First-principles data

Q: What does HSE give for La2 Mg1 O6 Rh1 (P-1)?
A: The sizes of the largest moments within atomic spheres (Rh) is 0.58 μB.

Q: What does HSE give for Cu3 F8 Rb2 (C2/m)?
A: The sizes of the largest moments within atomic spheres (Cu) is 0.83 μB.

Q: What does HSE give for F12 K6 Tl1 (R-3)?
A: The sizes of the largest moments within atomic spheres (F) is 0.48 μB.

Q: What does HSE give for Mg3CrN3 (P63/mmc)?
A: The sizes of the largest moments within atomic spheres (Cr) is 0.81 μB.

Task: estimate the HSE result for Cs2 F12 Sc1 V3 (R-3m).
Answer: sizes of the largest moments within atomic spheres (V) 2.03 μB

Q: What does HSE give for Ag2 F7 Ni2 (Fd-3m)?
A: The sizes of the largest moments within atomic spheres (Ni) is 1.79 μB, the sizes of the largest moments within atomic spheres (Ag) is 0.33 μB and the sizes of the largest moments within atomic spheres (F) is 0.18 μB.

Q: What does HSE give for lithium rhodate(IV) (Fddd)?
A: The sizes of the largest moments within atomic spheres (Rh) is 0.60 μB and the sizes of the largest moments within atomic spheres (O) is 0.13 μB.

Task: estimate the HSE result for Br6 Ni1 Rb1 Ru1 (P312).
Answer: sizes of the largest moments within atomic spheres (Ni) 1.65 μB and sizes of the largest moments within atomic spheres (Ru) 0.79 μB

Q: What does HSE give for quadruple perovskite CeCu3Fe4O12 (Im-3)?
A: The sizes of the largest moments within atomic spheres (Fe) is 3.95 μB and the sizes of the largest moments within atomic spheres (Cu) is 0.42 μB.

Task: estimate the HSE result for Ce3 K3 S8 Tl1 (R-3m).
Answer: sizes of the largest moments within atomic spheres (Ce) 0.98 μB

Q: What does HSE give for F6 Fe1 Fr2 Na1 (Fm-3m)?
A: The sizes of the largest moments within atomic spheres (Fe) is 4.14 μB.

Task: estimate the HSE result for Cr2 Fe3 O24 P6 Ti1 (P1).
Answer: sizes of the largest moments within atomic spheres (Fe) 4.03 μB and sizes of the largest moments within atomic spheres (Cr) 3.23 μB

Task: estimate the HSE result for Ba1 Ni1 O5 Tm2 (Pnma) (remark: 4f moments left out).
Answer: sizes of the largest moments within atomic spheres (Ni) 1.62 μB

Q: What does HSE give for LiCuMn2O6 (Cm)?
A: The sizes of the largest moments within atomic spheres (Mn) is 2.58 μB.

Q: What does HSE give for Be2 Br6 Co1 (C2/c)?
A: The sizes of the largest moments within atomic spheres (Co) is 2.63 μB.

Q: What does HSE give for Ir1 Se4 W1 (Cm)?
A: The sizes of the largest moments within atomic spheres (W) is 0.52 μB.

Task: estimate the HSE result for RbIrIO6 (P312).
Answer: sizes of the largest moments within atomic spheres (Ir) 0.47 μB and sizes of the largest moments within atomic spheres (O) 0.13 μB

Task: estimate the HSE result for Cr1 Ga1 O3 (C2/c).
Answer: sizes of the largest moments within atomic spheres (Cr) 2.46 μB

Task: estimate the HSE result for I4 K1 V1 (P-1).
Answer: sizes of the largest moments within atomic spheres (V) 2.02 μB

Task: estimate the HSE result for Ce1 Cr2 Cs1 O8 (C2/m).
Answer: sizes of the largest moments within atomic spheres (Ce) 0.94 μB

Task: estimate the HSE result for MgV6O5F19 (P1).
Answer: sizes of the largest moments within atomic spheres (V) 0.77 μB

Task: estimate the HSE result for Na1 Nb2 O8 W1 (P-1).
Answer: sizes of the largest moments within atomic spheres (W) 0.35 μB

Q: What does HSE give for F6 Li2 Rb3 (Fmmm)?
A: The sizes of the largest moments within atomic spheres (F) is 0.24 μB.

Task: estimate the HSE result for Fe1 Ni1 O8 P2 (P21/m).
Answer: sizes of the largest moments within atomic spheres (Fe) 4.03 μB and sizes of the largest moments within atomic spheres (Ni) 1.09 μB

Task: estimate the HSE result for Cd4 Cr1 O8 Pa1 (R3m).
Answer: sizes of the largest moments within atomic spheres (Cr) 2.46 μB

Task: estimate the HSE result for F5 O1 V2 (P1).
Answer: sizes of the largest moments within atomic spheres (V) 1.48 μB and sizes of the largest moments within atomic spheres (O) 0.17 μB

Task: estimate the HSE result for GdCo2CmO6 (Pmc21).
Answer: sizes of the largest moments within atomic spheres (Gd) 6.87 μB and sizes of the largest moments within atomic spheres (Cm) 6.39 μB

Q: What does HSE give for Ag1 Cu1 O4 P1 (I-4)?
A: The sizes of the largest moments within atomic spheres (Cu) is 0.78 μB.

Task: estimate the HSE result for MgMnAs2O7 (P21/c).
Answer: sizes of the largest moments within atomic spheres (Mn) 4.22 μB

Task: estimate the HSE result for C2H7Cl2MnNO2 (C2/c).
Answer: sizes of the largest moments within atomic spheres (Mn) 4.22 μB

Task: estimate the HSE result for Bi2 Ca1 Mn1 O6 (R3).
Answer: sizes of the largest moments within atomic spheres (Mn) 2.65 μB

Q: What does HSE give for potassium hexachlorotantalate(IV) (I4/mmm)?
A: The sizes of the largest moments within atomic spheres (Ta) is 0.54 μB.